With hybrid DFT (HSE06), we obtain for electrons as charge carriers in Sm$_{2}$SCl$_{4}$ (C2/c) a Seebeck coefficient at 300 K (doping 1e+18 per cm³) of -665 μV/K, a Seebeck coefficient at 300 K (doping 1e+19 per cm³) of -467 μV/K, a Seebeck coefficient at 300 K (doping 1e+20 per cm³) of -274 μV/K and a Seebeck coefficient at 300 K (doping 1e+21 per cm³) of -109 μV/K.
With r2SCAN with spin–orbit coupling, we obtain for electrons as charge carriers in ZrHfO$_{4}$ (P2$_{1}$) a Seebeck coefficient at 300 K (doping 1e+18 per cm³) of -710 μV/K, a Seebeck coefficient at 300 K (doping 1e+19 per cm³) of -512 μV/K, a Seebeck coefficient at 300 K (doping 1e+20 per cm³) of -319 μV/K and a Seebeck coefficient at 300 K (doping 1e+21 per cm³) of -149 μV/K.
Calculations on electrons as charge carriers in SmCsS$_{2}$ (R-3m) with hybrid DFT (HSE06) yield a Seebeck coefficient at 300 K (doping 1e+18 per cm³) of -514 μV/K, a Seebeck coefficient at 300 K (doping 1e+19 per cm³) of -318 μV/K, a Seebeck coefficient at 300 K (doping 1e+20 per cm³) of -139 μV/K and a Seebeck coefficient at 300 K (doping 1e+21 per cm³) of -36 μV/K.
With r2SCAN with spin–orbit coupling, we obtain for electrons as charge carriers in Sr$_{3}$Ba$_{3}$As$_{4}$P$_{2}$ (P-62m) (remark: The undoped crystal's own electrons and holes change the coefficient by 10 μV/K or more up to 10¹⁸ per cm³ at 600 K and up to 10¹⁹ at 900 K, and the second set's often at heavier doping and lower temperature too. Those values hang on the gap, and on giving electrons and holes the same relaxation time. r2SCAN usually makes a gap too narrow. HSE06 gives these bands a gap of 0.87 eV) a Seebeck coefficient at 300 K (doping 1e+18 per cm³) of -416 μV/K, a Seebeck coefficient at 300 K (doping 1e+19 per cm³) of -226 μV/K, a Seebeck coefficient at 300 K (doping 1e+20 per cm³) of -85 μV/K and a Seebeck coefficient at 300 K (doping 1e+21 per cm³) of -36 μV/K.
Calculations on electrons as charge carriers in CuGeIrS$_{4}$ (Imma) with HSE06 with spin–orbit coupling yield a Seebeck coefficient at 300 K (doping 1e+18 per cm³) of -402 μV/K, a Seebeck coefficient at 300 K (doping 1e+19 per cm³) of -213 μV/K, a Seebeck coefficient at 300 K (doping 1e+20 per cm³) of -77 μV/K and a Seebeck coefficient at 300 K (doping 1e+21 per cm³) of -27 μV/K.
With r2SCAN with spin–orbit coupling, we obtain for electrons as charge carriers in SiTeS (P2$_{1}$/c) a Seebeck coefficient at 300 K (doping 1e+18 per cm³) of -594 μV/K, a Seebeck coefficient at 300 K (doping 1e+19 per cm³) of -396 μV/K, a Seebeck coefficient at 300 K (doping 1e+20 per cm³) of -202 μV/K and a Seebeck coefficient at 300 K (doping 1e+21 per cm³) of -46 μV/K.
With r2SCAN with spin–orbit coupling, we obtain for p-type carriers in CdSO₄ (#63) a Seebeck coefficient at 300 K (doping 1e+18 per cm³) of 584 μV/K, a Seebeck coefficient at 300 K (doping 1e+19 per cm³) of 388 μV/K, a Seebeck coefficient at 300 K (doping 1e+20 per cm³) of 207 μV/K and a Seebeck coefficient at 300 K (doping 1e+21 per cm³) of 99 μV/K.
With HSE06 with spin–orbit coupling, we obtain for electrons as charge carriers in chalcopyrite CuBS$_{2}$ a Seebeck coefficient at 300 K (doping 1e+18 per cm³) of -383 μV/K, a Seebeck coefficient at 300 K (doping 1e+19 per cm³) of -195 μV/K, a Seebeck coefficient at 300 K (doping 1e+20 per cm³) of -60 μV/K and a Seebeck coefficient at 300 K (doping 1e+21 per cm³) of -38 μV/K.